Computed values

- Ti8C3ON3 (R-3m): r2SCAN DOS at the Fermi level 0.58 per eV per atom
- Pd13Ti3 (P-6m2): EAM (force field) lowest Γ-point phonon frequency excluding acoustic modes (imaginary reported as negative) 54.35 cm^-1
- CoRhIrPt (P4mm): r2SCAN average Bader charge of Co 0.53 e, average Bader charge of Rh 0.14 e, average Bader charge of Ir -0.27 e, average Bader charge of Pt -0.39 e
- ReSrO3 (C2/m): PBEsol volume 15.1 A^3/atom
- Al3CuRh2 (Cmmm): r2SCAN ε2 at 0.5 eV excluding the intraband (Drude) term 51, ε2 at 0.75 eV excluding the intraband (Drude) term 48, ε2 at 1 eV excluding the intraband (Drude) term 32, ε2 at 1.25 eV excluding the intraband (Drude) term 18, ε2 at 1.5 eV excluding the intraband (Drude) term 13, ε2 at 2 eV excluding the intraband (Drude) term 9.9
- Pd12MnHf3 (P4/mmm), [001]–[110] shear strain: +4.5%: MACE-MPA-0 (machine-learned potential) strain energy per atom 10.48 meV/atom, shear stress τ 4.652 GPa
- iron(III) selenite (P6_3/m): r2SCAN+U (remark: without LO-TO splitting) ω_max(Γ) 914 cm^-1
- ordered Mg0.75Cd0.25O (Pmn2_1): r2SCAN Psp 74.1 μC cm⁻², ferroelectric switching barrier (upper bound) 27.5 meV/atom, upper bound on the polar well depth -5.5 meV/atom, upper bound on the ideal switching field 17.0 MV/cm, energy of the nonpolar reference structure relative to the polar phase 11.1 meV/atom
- HfCr2 (Fd-3m): r2SCAN+rVV10 incompressibility 206 GPa
- C2H3N3S (P2_1/c): HSE06 calculated band gap Eg 4.54 eV
- SrTlNaI4 (Imma): r2SCAN+rVV10 per-atom electron population of the occupied Tl(6s) states 2.0, Tl 6s-band center vs. VBM (occupied states) -3.93 eV, per-atom electron population of the occupied Tl(6p) states 1.0, per-atom electron population of the occupied I(5p) states 5.6, I 5p-band center vs. VBM (occupied states) -1.62 eV
- TlPd5P (P4/mmm): r2SCAN ε′(633 nm) -5.8, imaginary part of the dielectric constant at a wavelength of 633 nm 24
- SnNpHgCl6 (P312), 119Sn Mössbauer spectrum: r2SCAN+rVV10 δIS (Sn, rel. to CaSnO3 or SnO2) 4.30 mm/s, Sn quadrupole splitting -0.10 mm/s, Vzz(Sn) 1.25 ×10²¹ V/m², tin electric field gradient (EFG) asymmetry parameter 0.00
- BaYFe2O5 (P4/mmm): r2SCAN+U electron mass m* in the basal (ab) plane 9.1 m₀, effective mass of electrons along the crystallographic c axis 5.7 m₀
- MnY2SrN4 (Cmcm): HSE06 calculated band gap Eg 0.00 eV
- Ga3Pd3Sc (R-3): r2SCAN ε′(633 nm) -1.9, imaginary part of the dielectric constant at a wavelength of 633 nm 29